Computed values

Crystal  Symmetry  Method  Film's extinction coefficient k at 248 nm  Film's refractive index n at 248 nm
tetragonal MgO₆Ru₂  P4₂/mnm, no. 136  r2SCAN with the gap of HSE06, with independent particles  1.19  1.62
Sc2MgGa2  P4/mbm  r2SCAN, with independent particles  2.43  2.24
trigonal Ag₂Li₄Te₃  P3̄m1, no. 164  r2SCAN+D4 with the gap of HSE06, with independent particles  1.46  3.15